{"formula": "Al2SiO5", "sg": "Cmcm", "case": "carriers: holes", "xc": "a model fitted to full electron-phonon transport (PBEsol, on bands fitted to HSE06's)", "optimal orientation-averaged p-type S²σ from a model fitted to full e-ph matrix elements [μW/(cm K²)]": 6.2}